DFT results

Formula	Symmetry	Method	Remark	Net moment per formula unit [μB]
B20 CrGe	P213	PBEsol	other calculations of this phase find no net moment	0.73